Computed values

r2SCAN+U gives V₂SiO₄ (space group #227) a volume of the conventional unit cell (56 atoms) of 559.4 Å³ and a volume per atom of 9.990 Å³.
MACE-MPA-0 (machine-learned potential) predicts that Ge₂CO₆ (space group #21) has a conventional cell volume (18 atoms) of 240.9 Å³ and a volume per atom of 13.39 Å³.